VMn2Si [P4/mmm] was studied in CHGNet 0.3.0 (machine-learned potential) (remark: doubtful: it relaxed to a cell whose proportions differ from the given one's by over 8%), where its volume of the conventional unit cell equals 45.89 Å³ and its number of atoms in the cell equals 4.
CdNS<sub>3</sub> [#148] was studied in HSE06+D3(BJ), where its volume of the conventional unit cell (hexagonal axes, 30 atoms) equals 525.4 Å³.
Ca2Ti2O5 [P4/mmm] was studied in MACE-MPA-0 (machine-learned potential), where its volume of the conventional unit cell equals 112.8 Å³ and its number of formula units Z equals 1.
MnGaAl<sub>2</sub> [#139] was studied in r2SCAN, where its volume of the conventional unit cell equals 117.1 Å³, its number of formula units Z equals 2 and its volume per atom equals 14.64 Å³.
Within r2SCAN, ScTa<sub>6</sub>Nb<sub>2</sub> [#164] is found to have a volume of the conventional unit cell (Z = 1) of 167.2 Å³.
Within r2SCAN+U, CaCd<sub>2</sub>NpO<sub>6</sub> [#146] is found to have a volume of the conventional unit cell (hexagonal axes, Z = 3) of 424.2 Å³.
Within vdW-DF-cx, RuPd<sub>3</sub>Ge<sub>4</sub> [#6] is found to have a volume of the conventional unit cell of 126.4 Å³ and a number of atoms in the cell of 8.
Fr<sub>2</sub>PtH<sub>2</sub> [#139] was studied in r2SCAN, where its volume of the conventional unit cell equals 278.0 Å³, its number of formula units Z equals 2 and its volume per atom equals 27.80 Å³.
Within PBEsol, FeMnB<sub>8</sub> [#10] is found to have a volume of the conventional unit cell of 71.12 Å³ and a number of atoms in the cell of 10.
Within HSE12s, Ti<sub>6</sub>Zn<sub>2</sub>Al<sub>3</sub>In [#107] is found to have a volume of the conventional unit cell (24 atoms) of 391.9 Å³.
Within r2SCAN+rVV10, BaAgBi [P63/mmc] is found to have a volume of the conventional unit cell of 196.1 Å³, a number of atoms in the cell of 6 and a volume per atom of 32.69 Å³.
Hf<sub>6</sub>In<sub>5</sub>Sb [#65] was studied in PET-OMat-S (machine-learned potential), where its volume of the conventional unit cell (Z = 2) equals 523.6 Å³.
V<sub>12</sub>Ge<sub>3</sub>Sb [#47] was studied in r2SCAN, where its volume of the conventional unit cell equals 218.6 Å³ and its number of formula units Z equals 1.
Within r2SCAN, BaYGe<sub>2</sub> [#63] is found to have a volume of the conventional unit cell of 446.4 Å³, a number of formula units Z of 4 and a volume per atom of 27.90 Å³.
Within r2SCAN, Li<sub>2</sub>CdMg [#216] is found to have a volume of the conventional unit cell of 308.2 Å³ and a number of atoms in the cell of 16.
Within r2SCANh, Cu<sub>3</sub>AsSe<sub>2</sub>S<sub>2</sub> [#5] is found to have a volume of the conventional unit cell (16 atoms) of 313.8 Å³.
Within r2SCAN, LaCu<sub>3</sub> [#63] is found to have a volume of the conventional unit cell of 1125 Å³ and a number of atoms in the cell of 64.
Within LDA, Mo<sub>3</sub>C<sub>2</sub>Si [#194] is found to have a volume of the conventional unit cell (12 atoms) of 139.9 Å³.
Within r2SCAN+rVV10, K<sub>4</sub>Ce<sub>3</sub>HfS<sub>8</sub> [#166] is found to have a volume of the conventional unit cell (hexagonal axes, 48 atoms) of 1262 Å³.
Within rev-vdW-DF2, Zr<sub>2</sub>TiSe<sub>6</sub> [#164] is found to have a volume of the conventional unit cell of 214.5 Å³ and a number of atoms in the cell of 9.
Within r2SCAN, Cr3Si-type Nb<sub>3</sub>Pt is found to have a volume of the conventional unit cell (Z = 2) of 138.2 Å³.
Within r2SCAN, MgHf3N [P-3m1] is found to have a volume of the conventional unit cell (10 atoms) of 182.4 Å³.
Within PBEsol, Ca<sub>4</sub>Co<sub>4</sub>B<sub>3</sub>C [#107] is found to have a volume of the conventional unit cell of 389.2 Å³ and a number of atoms in the cell of 24.
Within r2SCAN+D3(BJ), SiBr<sub>4</sub> [#217] (remark: doubtful: two programs disagree under rev-vdW-DF2) is found to have a volume of the conventional unit cell of 388.7 Å³ and a number of formula units Z of 2.